DFT results

## CdHg₃H₄Br₄ (P1)
r2SCAN results
volume of the unit cell: 339.4 Å³
number of formula units Z: 1

## Rb₆OTe₂ (P3̄m1)
SevenNet-l3i5 (machine-learned potential) results
volume of the unit cell: 346.4 Å³
number of atoms in the cell: 9
volume per atom: 38.49 Å³

## SrPtO₃ (Pnma)
r2SCAN results
volume of the unit cell (20 atoms): 254.2 Å³

## MgCd₂Zn₃O₆ (P3m1)
MACE-MPA-0 (machine-learned potential) results
volume of the unit cell: 165.5 Å³
number of atoms in the cell: 12